We ran DFT-r2SCAN on the (10-2) surface of LiSc2(SH)S3 (Pm) and found that its surface energy is 0.4 J/m^2.
We ran DFT-r2SCAN on the (021) surface of Au2Al (Pnnm) (ending in Au2Al over Au) and found that its surface energy is 0.9 J/m^2.
We ran DFT-r2SCAN on a (10-10)-oriented V10Si6C surface (No. 162) (outermost layer 2 Si, subsurface 2 V) and found that its surface energy is 2.5 J/m^2.
We ran DFT-r2SCAN on a (2 1 0)-oriented LiZn2Be2AlS6 surface (No. 33) and found that its surface energy is 0.5 J/m^2.